First-principles data

crystal & space group & theory & volume of the conventional unit cell [Å³] & number of formula units Z \\
\hline
Nb4Ni & Fmmm & SevenNet-0 (machine-learned potential) & 335.7 & 4 \\